DFT results

1. Pt2Zn3Ge2 [P6_3/mmc]: r2SCAN meta-GGA unit cell volume (14 atoms) 231.4 Å³
2. La3HgO2 [P4mm]: r2SCAN meta-GGA unit cell volume (Z = 1) 163.9 Å³, volume per atom 27.31 Å³
3. TiMoSi [P4/nmm]: DFT (PBEsol) unit cell volume (Z = 2) 90.76 Å³
4. Hg2ZnSe2Te [Immm]: PET-MAD-S 1.6 (machine-learned potential) unit cell volume 284.0 Å³, number of formula units Z 2
5. KOH·4H2O [Cmm2]: r2SCAN meta-GGA unit cell volume (30 atoms) 240.0 Å³
6. CsCl-type VFe: r2SCAN meta-GGA unit cell volume 25.28 Å³, number of atoms in the cell 2, volume per atom 12.64 Å³
7. SO2 [P2_1]: r²SCAN+D3(BJ) unit cell volume 103.9 Å³, number of atoms in the cell 6, volume per atom 17.32 Å³
8. FeOCl [Pmmn]: optB88-vdW (remark: not the ground state) unit cell volume 97.59 Å³, number of atoms in the cell 6, volume per atom 16.27 Å³
9. Cd4MgHgZn2Te8 [Imm2]: DFT (PBEsol) unit cell volume (32 atoms) 1040 Å³, volume per atom 32.51 Å³
10. TiNbCN [R3m]: DFT (PBEsol) unit cell volume (hexagonal axes, Z = 3) 122.5 Å³
11. Al3PAs2 [Cm]: r2SCAN meta-GGA unit cell volume (Z = 4) 528.9 Å³, volume per atom 22.04 Å³
12. Ca7Sb3N2 [I4/mmm]: r²SCAN+rVV10 unit cell volume (24 atoms) 586.8 Å³
13. Sc2GeSb2S7 [P-3m1]: rev-vdW-DF2 unit cell volume 268.4 Å³, number of atoms in the cell 12
14. TaW5 [Cmmm]: EAM (force field) unit cell volume 193.5 Å³, number of atoms in the cell 12
15. NaPuI4 [C2/m]: r²SCAN+rVV10 unit cell volume (12 atoms) 490.0 Å³
16. NbMoS4 [P-6m2]: PBE+D3(BJ) unit cell volume (6 atoms) 107.5 Å³, volume per atom 17.92 Å³
17. A15 Nb3Al [Pm-3n]: SCAN unit cell volume (8 atoms) 137.9 Å³, volume per atom 17.24 Å³
18. BaBiO3 [Pm-3m]: DFT-LDA unit cell volume 80.74 Å³, number of atoms in the cell 5
19. TaV8Zn3Ga2C4 [P-6m2]: r2SCAN meta-GGA unit cell volume 222.1 Å³, number of formula units Z 1
20. ZrTiO4 [Pmma]: AM05 unit cell volume 154.1 Å³, number of atoms in the cell 12
21. FeAsO4 [I-4]: r²SCAN+U unit cell volume (12 atoms) 213.7 Å³
22. MgMn6Ga2Ge4 [P6/mmm]: r2SCAN meta-GGA unit cell volume 196.3 Å³, number of atoms in the cell 13, volume per atom 15.10 Å³
23. YAlO3 [Cm]: MACE-MPA-0 (machine-learned potential) unit cell volume (Z = 4) 258.3 Å³, volume per atom 12.91 Å³
24. rock-salt InN [Fm-3m]: RPBE unit cell volume (8 atoms) 106.1 Å³
25. Ga4NAs3 [Pmm2]: HSE06 hybrid DFT unit cell volume (Z = 1) 156.0 Å³, volume per atom 19.50 Å³
26. NiRu2Pt [Pmma]: r2SCAN meta-GGA unit cell volume 106.6 Å³, number of atoms in the cell 8
27. CsCrSnS4 [Pm]: r²SCAN+rVV10 unit cell volume (7 atoms) 186.7 Å³
28. Hg3Ge18O6N20 [P-6]: r2SCAN meta-GGA unit cell volume 679.6 Å³, number of atoms in the cell 47, volume per atom 14.46 Å³
29. Fr2Cs2CuBr3 [Cmmm]: PET-MAD-S 1.6 (machine-learned potential) unit cell volume 779.4 Å³, number of atoms in the cell 16, volume per atom 48.71 Å³
30. tetragonal TaRu: r²SCAN+rVV10 unit cell volume (Z = 1) 31.40 Å³
31. Mg2Ga2O5 [P2/m]: r2SCAN meta-GGA unit cell volume (72 atoms) 715.0 Å³
32. TcMn6Ir6 [Cmcm]: r2SCAN meta-GGA unit cell volume (Z = 4) 729.0 Å³, volume per atom 14.02 Å³